DFT results

r²SCANh gives full-Heusler Ni2HfSn (Fm-3m) a volume of the unit cell of 239.8 Å³, a number of atoms in the cell of 16 and a volume per atom of 14.99 Å³.
MACE-MPA-0 (machine-learned potential) gives hexagonal BaPdSe3 (P6_3/mmc) a cell volume V (Z = 2) of 260.0 Å³.
r2SCAN predicts that Cd4SSe2Te (I-42m) has a volume of the conventional unit cell of 470.1 Å³ and a number of formula units Z of 2.
PET-OMat-S (machine-learned potential) predicts that tetragonal MnAlSi (I4mm) has a volume of the unit cell (Z = 2) of 73.02 Å³.
r2SCAN predicts that hexagonal Zr2CTe (P6_3/mmc) has a cell volume (Z = 2) of 146.0 Å³.
r2SCAN gives orthorhombic TiSiC2 (Pmc2_1) a volume of the conventional unit cell (8 atoms) of 91.52 Å³.
MACE-MPA-0 (machine-learned potential) gives Nb4C3 (R3m) a conventional cell volume (hexagonal axes, 21 atoms) of 263.6 Å³.
r2SCAN predicts that hexagonal YPd2Al3 (P6/mmm) has a cell volume V of 104.7 Å³ and a number of atoms in the cell of 6.
r2SCAN predicts that trigonal BaLa2Te3 (P-3m1) has a unit cell volume of 221.9 Å³ and a number of formula units Z of 1.
HSE06 predicts that monoclinic Cu2In2S3Te (C2) has a unit cell volume of 377.0 Å³, a number of formula units Z of 2 and a volume per atom of 23.56 Å³.
r2SCAN predicts that tetragonal Cu2Au2O3 (I4_1/amd) has a unit cell volume (Z = 4) of 372.7 Å³.
PET-OMAD-S (machine-learned potential) predicts that Cs2TeSeS4 (P1) has a cell volume (8 atoms) of 263.0 Å³ and a volume per atom of 32.87 Å³.